Simulation summary

[r²SCAN] Cu4Au3Ga4 [P1, No. 1]: distance to the convex hull = 110 meV/atom, cohesive energy = 3.43 eV per atom, electronic DOS g(EF) = 0.27 per eV per atom, γ_band = 7.0 mJ/(mol K²), volumetric mass density = 11.32 g/cc, energy of formation including the spin-orbit interaction = -0.058 eV per atom
[r²SCAN] Sc2Rh5Sb [Pbam, No. 55]: distance to the convex hull = 0.0 meV/atom, cohesive energy = 5.59 eV per atom, electronic DOS g(EF) = 0.53 per eV per atom, γ_band = 10.00 mJ/(mol K²), volumetric mass density = 9.70 g/cc, energy of formation including the spin-orbit interaction = -0.858 eV per atom
[r²SCAN] Cu3ZnF7 [R3m, No. 160]: distance to the convex hull = 159 meV/atom, cohesive energy = 3.55 eV per atom, electronic DOS g(EF) = 0.38 per eV per atom, γ_band = 9.9 mJ/(mol K²), volumetric mass density = 4.22 g/cc
[r²SCAN] Sr3Cu2In3 [C2/m, No. 12]: distance to the convex hull = 49 meV/atom, cohesive energy = 2.92 eV per atom, electronic DOS g(EF) = 0.48 per eV per atom, γ_band = 9.12 mJ/(mol K²), volumetric mass density = 5.42 g/cc